{"formula": "H-type La2Si2O7", "sg": "P-1", "xc": "hybrid DFT (HSE06)", "calculated least direct gap [eV]": 6.86, "calculated band gap with spin-orbit coupling [eV]": 6.84}